First-principles data

SnW2O8 in P2/c, No. 13, at T = 300 K / r2SCAN meta-GGA / phonon thermal conductivity in the a direction inside one 100 nm grain: 5.5 W m⁻¹ K⁻¹ / b-axis κph within one 100 nm crystallite: 4.1 W m⁻¹ K⁻¹ / κL ∥ c (within one 100 nm grain): 5.4 W m⁻¹ K⁻¹
CsCuO in Cmcm, No. 63 / r2SCAN+rVV10 and r2SCAN / frequency of the most intense IR-active phonon: 571 cm-1 / IR intensity of the most intense mode: 286 km/mol / infrared intensity sum: 588 km/mol / highest polar LO phonon frequency: 657 cm-1
AlSCl in Pca21, No. 29 / r2SCAN+rVV10 / shortest Al–Cl distance: 2.08 Å / shortest Al–S distance: 2.28 Å
ErBi2O4I in P4/mmm, No. 123 / r2SCAN meta-GGA / εs: 24.3